Calculated properties

DFT-LDA predicts that cubic barium fluoride (Fm-3m) has an isotropic shear modulus of 27.7 GPa, an isotropic modulus of elasticity E of 73.7 GPa, a Poisson's ratio of a randomly oriented polycrystal of 0.329, an elastic tensor component C11 of 106 GPa, an elastic tensor component C12 of 54.8 GPa and an elastic tensor component C13 of 54.8 GPa. In experiments on BaF2 (Fm-3m), the shear modulus is 25.2 GPa (295 K, Hill average of single-crystal elastic constants), the Young's modulus is 65.6 GPa, the Poisson's ratio is 0.309 (298 K, adiabatic, Hill average of single-crystal elastic constants, ultrasonic), the C11 is 90.7 GPa (293 K) and the C12 is 41.6 GPa (C1, single crystal, 300 K). HSEsol predicts that Ni2AuIn (P6mm) has a DOS near E_F (about ±0.4 eV) of 0.442 states/eV per atom. r²SCAN predicts that Eu2OsH6 (Fm-3m) has a Eu atomic magnetic moment μ(Eu) of 6.77 Bohr magnetons and an Os atomic magnetic moment μ(Os) of -0.04 Bohr magnetons. r²SCAN predicts that Ca6Au2Ga (Fmmm) has a cell volume per atom of 29.8 Å3/atom. r²SCAN gives Nb6RhAu (Pm-3) an electron-phonon resistivity at 300 K of 133.3 μΩ·cm. r²SCAN predicts that Ni2HfSb (P63/mmc) has a volume-specific absorption cross-section σ_abs/V of a small sphere in H₂O (400–700 nm) of 11 μm²/μm³ and a volume-specific absorption cross-section σ_abs/V of a small sphere in H₂O (700–1350 nm) of 5.0 μm²/μm³. r²SCAN predicts that CaRh6Ge3Si (P-6m2) has a Re(ε) at 633 nm of 0.45 and an imaginary part of the relative permittivity at 633 nm of 21. r²SCAN predicts that Fe2Ni5Pt2 (C2/m) has a distance between the nearest iron and nickel atoms of 2.46 Å and a distance between the nearest nickel and platinum atoms of 2.51 Å. r²SCAN gives pyrite-type magnesium fluoride(111) (terminated by 3 F over Mg4F2, from the bulk band edges) a surface electron affinity of 1.90 eV. a dielectric-dependent hybrid with spin–orbit coupling gives the β-(AlxIn1−x)2O3 (x = 0.75)/β-Al0.75In0.5Ga0.75O3 heterojunction grown on β-Ga2O3(001) (remark: this method failed a lab check: barrier for holes) a valence band lineup (β-Al1.5In0.5O3 measured from β-Al0.75In0.5Ga0.75O3) of -0.386 eV. r2SCAN+rVV10 predicts that ScGe (111) [Cmcm] on In2Ge2O7 (111) [C2/m] (remark: this method failed a lab check: work of separation) has a work of separation (WoS) of 2.11 J m-2. r²SCAN gives Y2Si5 (Pmmn) a cell volume per atom of 19.6 Å3/atom. r2SCAN with spin–orbit coupling gives valence-band holes in thallium tantalum selenide (I-43m) a Seebeck coefficient α for a doping density of 1e+18/cm³ at 900 K of 780 μV K⁻¹, a Seebeck coefficient α for a doping density of 1e+19/cm³ at 900 K of 582 μV K⁻¹, a Seebeck coefficient α for a doping density of 1e+20/cm³ at 900 K of 384 μV K⁻¹ and a Seebeck coefficient α for a doping density of 1e+21/cm³ at 900 K of 190 μV K⁻¹. r²SCAN predicts that RbEr(SeO3)Cl2 (P21/c) has a phonon free energy at 50 K of 46 meV atom⁻¹, a phonon free energy at 100 K of 41 meV atom⁻¹, a phonon free energy at 200 K of 21 meV atom⁻¹, a phonon free energy at 298 K of -8 meV atom⁻¹, a phonon free energy at 600 K of -137 meV atom⁻¹ and a phonon free energy at 1000 K of -366 meV atom⁻¹. r²SCAN predicts that Tl3MnO6 (R-3) has a saturation magnetization of 0.065 T and a P(E_F) of 72 %. r2SCAN+rVV10 gives glassy B58C6Si36 (mass density 2.074 g cm⁻³) (remark: a learned potential made the glass) an isotropic pressure of -6.1 GPa. r²SCAN predicts that MnNiRhSn (F-43m) has a cell volume per atom of 14.7 Å3/atom. r2SCAN with spin–orbit coupling predicts that FrLiPo (P4/nmm) has a valence-band spin splitting of 0.00 meV, a linear spin-splitting coefficient for holes of 0.00 eV Å, a conduction-band spin splitting of 0.00 meV and a conduction-band spin-splitting coefficient α of 0.00 eV Å. r2SCAN+rVV10 gives Rb2Ce3S6 (C2/m) a magnetization M of 0.18 μB per atom. r²SCAN gives ThMgCo2 (Pmma) a cell volume per atom of 19.1 Å3/atom. r²SCAN gives CaAgSn2 (Cmcm) an interband imaginary permittivity ε″ at 0.5 eV of 20, an interband imaginary permittivity ε″ at 0.75 eV of 13, an interband imaginary permittivity ε″ at 1 eV of 20, an interband imaginary permittivity ε″ at 1.25 eV of 20, an interband imaginary permittivity ε″ at 1.5 eV of 15 and an interband imaginary permittivity ε″ at 2 eV of 14. r²SCAN gives YB2C2 (I4/mcm) a Re(ε) at 633 nm of 1.4 and an imaginary part of the relative permittivity at 633 nm of 4.3. r²SCAN predicts that FeSi (C2/m) has a density of states at the Fermi level of 0.33 per eV per atom. r²SCAN predicts that Rh5Te8 (P-3m1) has a stiffness matrix element C11 of 125 GPa, a stiffness matrix element C12 of 64.6 GPa, a stiffness matrix element C13 of 44.1 GPa, a stiffness matrix element C33 of 87.0 GPa, a stiffness matrix element C44 of 33.8 GPa and a stiffness matrix element C14 of 6.5 GPa.